| Compound | Symmetry | Case | Functional | Remark | Result |
|---|---|---|---|---|---|
| Ti3S2Se4 | P3m1, No. 156 | - | HSE06+D3(BJ) | - | average volume per atom 19 Å³ per atom |
| TaNi2Te2 | Pnma, No. 62 | - | r2SCAN+rVV10 | - | electric field gradient (EFG) Vzz at tantalum nuclei -9.11 ×10²¹ V/m²; asymmetry parameter of the electric field gradient at Ta 0.82; Ta NQCC (absolute value) 699 MHz; highest zero-field quadrupole resonance frequency of the Ta nuclei 139 MHz |
| TlCu(SO4)(OH) | P21/m | - | r2SCAN+rVV10 | without LO-TO splitting | highest phonon wavenumber at q = 0 (without LO–TO splitting) 3660 cm⁻¹ |
| SrLaYHfO6 | P21, No. 4 | - | DFT (r2SCAN) | - | B0 154 GPa |
| Zr2Cu2Zn15 | R-3m, No. 166 | - | isotropic Eliashberg theory in r2SCAN | - | isotropic Eliashberg Tc 0.1 K |
| Ti4C3O | Cmmm | - | DFT (r2SCAN) | - | unit-cell edge length a 6.120 angstrom; unit-cell parameter b 8.618 angstrom; lattice parameter c 3.039 angstrom |
| Sc2IBr2 | C2/m, No. 12 | - | hybrid DFT (HSE06) | - | computed band gap 1.0 eV |
| TiWB | Fmmm, No. 69 | - | DFT (r2SCAN) | - | real part of the dielectric function at 633 nm 8.2; Im(ε) at 633 nm 24 |
| AgAlS2 | R-3m, No. 166 | - | mBJ | doubtful | hole eff. mass (directional harmonic avg.) 1.140 mₑ |
| Sn5TeSe4 | C2/m, No. 12 | - | HSE06 + spin-orbit coupling | - | Seebeck coeff. (intrinsic, 3rd most conductive direction, 300 K) -32 μV/K; Seebeck coeff. (intrinsic, 3rd most conductive direction, 600 K) -3 μV/K; Seebeck coeff. (intrinsic, 3rd most conductive direction, 900 K) -7 μV/K |
| murdochite-type Mg6MnO8 | - | -0.5% uniaxial strain along [001] | PBEsol+DMFT | - | long-time d-shell moment in the paramagnet (maximum over sites) 2.989 μB; largest equal-time local magnetic moment of any d shell 3.191 μB |
| CsLuS2 | P63/mmc | - | MACE-MPA-0 (machine-learned potential) | - | average volume per atom 28 Å³ per atom |
| K2CdSi | Cmcm, No. 63 | - | DFT (r2SCAN) | doubtful: the gap is so narrow that the bands may be inverted | hole eff. mass (directional harmonic avg.) 0.805 mₑ |
| YMnNi4 | F-43m, No. 216 | - | r2SCAN + spin-orbit coupling | - | orbital magnetic moment of manganese with spins along the a axis 0.005 μB; orbital magnetic moment of nickel with spins along the a axis 0.030 μB |
| InxAl1−xAs (x = 0.25)/AlAs (substrate: GaAs(001)) | - | - | HSE06 + spin-orbit coupling | - | conduction-band offset (AlAs minus In0.25Al0.75As) -0.071 eV; valence-band offset (In0.25Al0.75As minus AlAs) 0.251 eV; computed band gap Eg of In0.25Al0.75As 1.791 eV; computed band gap Eg of AlAs 1.971 eV |
| Cd(O2)Cl2 | C2/m, No. 12 | - | r2SCAN+rVV10 | - | total magnetic moment per atom 0.0 μ_B/atom |